Q: What does Boltzmann equation in the hybrid HSE06 give for barium nickelate (space group R-3m, no. 166)?
A: The mean width of the phonons, as a share of their frequency, in HSE06 at 300 K is 8.3 %.